Simulation summary

According to HSE06, monoclinic (NO)(ClF2) (Cm) has a theoretical E_gap of 2.8 eV.